Calculated properties

Sr₂ZnS₃ [Pnma] / AMSET without the carriers' screening of phonons (r2SCAN's bands fitted to HSE06's, with spin-orbit coupling) / share of polar phonons in the pure crystal's scattering of electrons at 600 K: 99 % / ratio of the best axis's peak power factor with electrons at 600 K by AMSET to the worst axis's at that doping: 13.9 / peak power factor with electrons at 600 K by AMSET along the best axis: 5.9 μW/(cm K²) / conductivity with 10¹⁹ electrons per cm³ at 600 K by AMSET: 17 S/cm / mobility with 10¹⁹ electrons per cm³ at 600 K by AMSET: 11 cm²/(V s)
Rb2ZrTe3 [P21/c] / AMSET without the carriers' screening of phonons (r2SCAN's bands fitted to HSE06's, with spin-orbit coupling) / share of polar phonons in the pure crystal's scattering of electrons at 600 K: 89 % / ratio of the best axis's peak power factor with electrons at 600 K by AMSET to the worst axis's at that doping: 104.9 / peak power factor with electrons at 600 K by AMSET along the best axis: 12.2 μW/(cm K²) / conductivity with 10¹⁹ electrons per cm³ at 600 K by AMSET: 11 S/cm / mobility with 10¹⁹ electrons per cm³ at 600 K by AMSET: 7 cm²/(V s)